Simulation summary

Compound & Symmetry & Case & experiment & Method & Remark & Calculated energy gap [eV] \\
\hline
CaFe$_2$Ti$_2$(PO$_4$)$_6$ & #146 & - & - & hybrid DFT (HSE06) & - & 1.07 \\
Cu$_2$FeGa & #123 & - & - & DFT (r2SCAN) & - & 0.00 \\
Ba2MnPtN & P4/mmm & at 4 GPa & - & PBEsol+DMFT & - & 0.00 \\
HfTaAl & #46 & using the HfTaGa cell parameters & - & rev-vdW-DF2 & - & 0.00 \\
TiTeSe$_2$S$_2$ & #2 & - & - & rVV10 & doubtful: the gap is so narrow that the bands may be crossed or inverted & 0.09 \\
HfZr$_2$Ni$_4$P$_4$ & #6 & - & - & hybrid DFT (HSE06) & - & 0.00 \\
stannite Cu$_2$ZnSiTe$_4$ & - & +1.5% [110] uniaxial strain & unstrained Cu2ZnSiTe4 (tetragonal, I-42m): band gap = 1.47 eV & TASK & - & 0.85 \\
WMo$_2$Se$_6$ & #187 & - & - & rMGGAC & - & 1.17 \\